DFT results

Compound	Symmetry	Theory	Result
Sr3GaP3	Cmce	r²SCAN+rVV10	rms displacement u_rms of P along [100] at T = 298 K 0.095 Å; RMS atomic displacement (P, b axis, 298 K) 0.101 Å; root-mean-square displacement of phosphorus along the c axis at 298 K 0.095 Å
NiGaB2O6	P-1, #2	r²SCAN+U	rms displacement u_rms of B along [100] at T = 298 K 0.058 Å; RMS atomic displacement (B, b axis, 298 K) 0.060 Å; root-mean-square displacement of boron along the c axis at 298 K 0.071 Å; rms displacement u_rms of O along [100] at T = 298 K 0.061 Å; RMS atomic displacement (O, b axis, 298 K) 0.062 Å; root-mean-square displacement of oxygen along the c axis at 298 K 0.075 Å
Al8Fe4Y	I4/mmm, #139	r2SCAN	root-mean-square displacement of yttrium along the c axis at 298 K 0.069 Å; rms thermal displacement of Y atoms normal to the c axis at 298 K 0.069 Å; root-mean-square displacement of iron along the c axis at 298 K 0.062 Å; rms thermal displacement of Fe atoms normal to the c axis at 298 K 0.065 Å; root-mean-square displacement of aluminum along the c axis at 298 K 0.078 Å; rms thermal displacement of Al atoms normal to the c axis at 298 K 0.073 Å
RhMnTeO6	P-31c, #163	r²SCAN+U	root-mean-square displacement of manganese along the c axis at 298 K 0.078 Å; rms thermal displacement of Mn atoms normal to the c axis at 298 K 0.073 Å; root-mean-square displacement of rhodium along the c axis at 298 K 0.069 Å; rms thermal displacement of Rh atoms normal to the c axis at 298 K 0.056 Å; root-mean-square displacement of tellurium along the c axis at 298 K 0.067 Å; rms thermal displacement of Te atoms normal to the c axis at 298 K 0.057 Å
BaPd2S4	P21/m	r2SCAN	rms displacement u_rms of Ba along [100] at T = 298 K 0.114 Å; RMS atomic displacement (Ba, b axis, 298 K) 0.124 Å; root-mean-square displacement of barium along the c axis at 298 K 0.107 Å; rms displacement u_rms of Pd along [100] at T = 298 K 0.086 Å; RMS atomic displacement (Pd, b axis, 298 K) 0.086 Å; root-mean-square displacement of palladium along the c axis at 298 K 0.100 Å
RhCa2SbO6	P2_1/c, #14	r2SCAN	rms displacement u_rms of Ca along [100] at T = 298 K 0.078 Å; RMS atomic displacement (Ca, b axis, 298 K) 0.075 Å; root-mean-square displacement of calcium along the c axis at 298 K 0.081 Å; rms displacement u_rms of Rh along [100] at T = 298 K 0.052 Å; RMS atomic displacement (Rh, b axis, 298 K) 0.050 Å; root-mean-square displacement of rhodium along the c axis at 298 K 0.052 Å
SrBr2·H2O	Pnma, #62	r2SCAN	rms displacement u_rms of Sr along [100] at T = 298 K 0.162 Å; RMS atomic displacement (Sr, b axis, 298 K) 0.108 Å; root-mean-square displacement of strontium along the c axis at 298 K 0.149 Å; rms displacement u_rms of O along [100] at T = 298 K 0.136 Å; RMS atomic displacement (O, b axis, 298 K) 0.149 Å; root-mean-square displacement of oxygen along the c axis at 298 K 0.144 Å
Ge2P2S6	P21/c	r2SCAN	rms displacement u_rms of Ge along [100] at T = 298 K 0.122 Å; RMS atomic displacement (Ge, b axis, 298 K) 0.149 Å; root-mean-square displacement of germanium along the c axis at 298 K 0.149 Å; rms displacement u_rms of P along [100] at T = 298 K 0.093 Å; RMS atomic displacement (P, b axis, 298 K) 0.118 Å; root-mean-square displacement of phosphorus along the c axis at 298 K 0.110 Å
TaScLa2O7	Imma, #74	r2SCAN	rms displacement u_rms of La along [100] at T = 298 K 0.086 Å; RMS atomic displacement (La, b axis, 298 K) 0.083 Å; root-mean-square displacement of lanthanum along the c axis at 298 K 0.087 Å; rms displacement u_rms of Sc along [100] at T = 298 K 0.067 Å; RMS atomic displacement (Sc, b axis, 298 K) 0.067 Å; root-mean-square displacement of scandium along the c axis at 298 K 0.066 Å
AlCoCuO4	P4_122, #91	r²SCAN+U	root-mean-square displacement of copper along the c axis at 298 K 0.058 Å; rms thermal displacement of Cu atoms normal to the c axis at 298 K 0.057 Å; root-mean-square displacement of cobalt along the c axis at 298 K 0.066 Å; rms thermal displacement of Co atoms normal to the c axis at 298 K 0.064 Å; root-mean-square displacement of aluminum along the c axis at 298 K 0.060 Å; rms thermal displacement of Al atoms normal to the c axis at 298 K 0.060 Å
IrScO4	P2_1/c, #14	r2SCAN	rms displacement u_rms of Sc along [100] at T = 298 K 0.073 Å; RMS atomic displacement (Sc, b axis, 298 K) 0.069 Å; root-mean-square displacement of scandium along the c axis at 298 K 0.071 Å; rms displacement u_rms of Ir along [100] at T = 298 K 0.054 Å; RMS atomic displacement (Ir, b axis, 298 K) 0.051 Å; root-mean-square displacement of iridium along the c axis at 298 K 0.049 Å
NdKGeS4	P2_1, #4	r²SCAN+rVV10	rms displacement u_rms of K along [100] at T = 298 K 0.174 Å; RMS atomic displacement (K, b axis, 298 K) 0.185 Å; root-mean-square displacement of potassium along the c axis at 298 K 0.127 Å; rms displacement u_rms of Nd along [100] at T = 298 K 0.098 Å; RMS atomic displacement (Nd, b axis, 298 K) 0.110 Å; root-mean-square displacement of neodymium along the c axis at 298 K 0.110 Å
gamma-VLi3O4	-	r2SCAN	rms displacement u_rms of Li along [100] at T = 298 K 0.109 Å; RMS atomic displacement (Li, b axis, 298 K) 0.108 Å; root-mean-square displacement of lithium along the c axis at 298 K 0.122 Å; rms displacement u_rms of V along [100] at T = 298 K 0.076 Å; RMS atomic displacement (V, b axis, 298 K) 0.075 Å; root-mean-square displacement of vanadium along the c axis at 298 K 0.077 Å
YTaO4	P21/c	r2SCAN	rms displacement u_rms of Y along [100] at T = 298 K 0.082 Å; RMS atomic displacement (Y, b axis, 298 K) 0.070 Å; root-mean-square displacement of yttrium along the c axis at 298 K 0.065 Å; rms displacement u_rms of Ta along [100] at T = 298 K 0.062 Å; RMS atomic displacement (Ta, b axis, 298 K) 0.062 Å; root-mean-square displacement of tantalum along the c axis at 298 K 0.058 Å
BaCo3P4O14	P2_1/c, #14	r²SCAN+U	rms displacement u_rms of P along [100] at T = 298 K 0.069 Å; RMS atomic displacement (P, b axis, 298 K) 0.077 Å; root-mean-square displacement of phosphorus along the c axis at 298 K 0.066 Å; rms displacement u_rms of O along [100] at T = 298 K 0.089 Å; RMS atomic displacement (O, b axis, 298 K) 0.095 Å; root-mean-square displacement of oxygen along the c axis at 298 K 0.088 Å
VTaMg2O6	R3, #146	r²SCAN+U	root-mean-square displacement of magnesium along the c axis at 298 K 0.078 Å; rms thermal displacement of Mg atoms normal to the c axis at 298 K 0.071 Å; root-mean-square displacement of tantalum along the c axis at 298 K 0.055 Å; rms thermal displacement of Ta atoms normal to the c axis at 298 K 0.056 Å; root-mean-square displacement of vanadium along the c axis at 298 K 0.060 Å; rms thermal displacement of V atoms normal to the c axis at 298 K 0.059 Å
Na3Ca2TaO6	Fddd	r2SCAN	rms displacement u_rms of Ta along [100] at T = 298 K 0.061 Å; RMS atomic displacement (Ta, b axis, 298 K) 0.059 Å; root-mean-square displacement of tantalum along the c axis at 298 K 0.057 Å; rms displacement u_rms of O along [100] at T = 298 K 0.077 Å; RMS atomic displacement (O, b axis, 298 K) 0.077 Å; root-mean-square displacement of oxygen along the c axis at 298 K 0.076 Å
NiCu2SiO5	C2/m, #12	r²SCAN+U	rms displacement u_rms of Si along [100] at T = 298 K 0.066 Å; RMS atomic displacement (Si, b axis, 298 K) 0.067 Å; root-mean-square displacement of silicon along the c axis at 298 K 0.061 Å; rms displacement u_rms of O along [100] at T = 298 K 0.080 Å; RMS atomic displacement (O, b axis, 298 K) 0.081 Å; root-mean-square displacement of oxygen along the c axis at 298 K 0.074 Å
MoTaCa2O6	P2_1/c, #14	r²SCAN+U	rms displacement u_rms of Mo along [100] at T = 298 K 0.053 Å; RMS atomic displacement (Mo, b axis, 298 K) 0.052 Å; root-mean-square displacement of molybdenum along the c axis at 298 K 0.053 Å; rms displacement u_rms of O along [100] at T = 298 K 0.079 Å; RMS atomic displacement (O, b axis, 298 K) 0.079 Å; root-mean-square displacement of oxygen along the c axis at 298 K 0.082 Å
GaBaPO	P3m1, #156	r2SCAN	root-mean-square displacement of barium along the c axis at 298 K 0.138 Å; rms thermal displacement of Ba atoms normal to the c axis at 298 K 0.100 Å; root-mean-square displacement of gallium along the c axis at 298 K 0.090 Å; rms thermal displacement of Ga atoms normal to the c axis at 298 K 0.096 Å; root-mean-square displacement of phosphorus along the c axis at 298 K 0.104 Å; rms thermal displacement of P atoms normal to the c axis at 298 K 0.087 Å
La3BeCrS7	P63	r2SCAN	root-mean-square displacement of sulfur along the c axis at 298 K 0.093 Å; rms thermal displacement of S atoms normal to the c axis at 298 K 0.093 Å
PtGaCrO6	P42nm	r2SCAN	root-mean-square displacement of platinum along the c axis at 298 K 0.042 Å; rms thermal displacement of Pt atoms normal to the c axis at 298 K 0.046 Å; root-mean-square displacement of gallium along the c axis at 298 K 0.053 Å; rms thermal displacement of Ga atoms normal to the c axis at 298 K 0.063 Å; root-mean-square displacement of chromium along the c axis at 298 K 0.049 Å; rms thermal displacement of Cr atoms normal to the c axis at 298 K 0.057 Å
SnGaAsO6	P-31c, #163	r2SCAN	root-mean-square displacement of gallium along the c axis at 298 K 0.069 Å; rms thermal displacement of Ga atoms normal to the c axis at 298 K 0.053 Å; root-mean-square displacement of tin along the c axis at 298 K 0.050 Å; rms thermal displacement of Sn atoms normal to the c axis at 298 K 0.052 Å; root-mean-square displacement of arsenic along the c axis at 298 K 0.053 Å; rms thermal displacement of As atoms normal to the c axis at 298 K 0.048 Å
Pt3CoO6	Cmmm, #65	r²SCAN+U	rms displacement u_rms of Co along [100] at T = 298 K 0.100 Å; RMS atomic displacement (Co, b axis, 298 K) 0.074 Å; root-mean-square displacement of cobalt along the c axis at 298 K 0.066 Å; rms displacement u_rms of Pt along [100] at T = 298 K 0.048 Å; RMS atomic displacement (Pt, b axis, 298 K) 0.049 Å; root-mean-square displacement of platinum along the c axis at 298 K 0.052 Å
RbAgN2O6	P2_1/c, #14	r2SCAN	rms displacement u_rms of N along [100] at T = 298 K 0.158 Å; RMS atomic displacement (N, b axis, 298 K) 0.148 Å; root-mean-square displacement of nitrogen along the c axis at 298 K 0.157 Å; rms displacement u_rms of O along [100] at T = 298 K 0.189 Å; RMS atomic displacement (O, b axis, 298 K) 0.174 Å; root-mean-square displacement of oxygen along the c axis at 298 K 0.193 Å
KNdSiS4	P21	r²SCAN+rVV10	rms displacement u_rms of Si along [100] at T = 298 K 0.096 Å; RMS atomic displacement (Si, b axis, 298 K) 0.101 Å; root-mean-square displacement of silicon along the c axis at 298 K 0.106 Å; rms displacement u_rms of S along [100] at T = 298 K 0.112 Å; RMS atomic displacement (S, b axis, 298 K) 0.124 Å; root-mean-square displacement of sulfur along the c axis at 298 K 0.113 Å
VKOF3	Pnma, #62	r²SCAN+U	rms displacement u_rms of K along [100] at T = 298 K 0.126 Å; RMS atomic displacement (K, b axis, 298 K) 0.119 Å; root-mean-square displacement of potassium along the c axis at 298 K 0.141 Å; rms displacement u_rms of V along [100] at T = 298 K 0.100 Å; RMS atomic displacement (V, b axis, 298 K) 0.078 Å; root-mean-square displacement of vanadium along the c axis at 298 K 0.099 Å
YbNa2GeO4	I-42m, #121	r2SCAN	root-mean-square displacement of oxygen along the c axis at 298 K 0.102 Å; rms thermal displacement of O atoms normal to the c axis at 298 K 0.101 Å
GaNa2KO3	Pnma, #62	r2SCAN	rms displacement u_rms of K along [100] at T = 298 K 0.092 Å; RMS atomic displacement (K, b axis, 298 K) 0.141 Å; root-mean-square displacement of potassium along the c axis at 298 K 0.166 Å; rms displacement u_rms of Na along [100] at T = 298 K 0.143 Å; RMS atomic displacement (Na, b axis, 298 K) 0.115 Å; root-mean-square displacement of sodium along the c axis at 298 K 0.099 Å
FeCo6Al5	Cmmm	r2SCAN	rms displacement u_rms of Fe along [100] at T = 298 K 0.059 Å; RMS atomic displacement (Fe, b axis, 298 K) 0.059 Å; root-mean-square displacement of iron along the c axis at 298 K 0.057 Å; rms displacement u_rms of Co along [100] at T = 298 K 0.060 Å; RMS atomic displacement (Co, b axis, 298 K) 0.060 Å; root-mean-square displacement of cobalt along the c axis at 298 K 0.058 Å
Ca2TeO5	C2/c, #15	r2SCAN	rms displacement u_rms of O along [100] at T = 298 K 0.090 Å; RMS atomic displacement (O, b axis, 298 K) 0.084 Å; root-mean-square displacement of oxygen along the c axis at 298 K 0.088 Å